compound	symmetry	case	functional	remark	computed band gap E_g [eV]	experiment
monoclinic Ni2FeS4	C2/m	at the lattice parameters of FeNi2Se4	PBEsol+DMFT	-	0.00	-
rhombohedral Gd2SrK7B15O30	R32	-	HSE06	-	6.10	-
monoclinic GaNbTaB	Cm	-	HISS	-	0.00	-
monoclinic NiP2	C2/c	-	revPBE+D3	D3 may have made this false	0.08	optical gap 0.73 eV (298 K)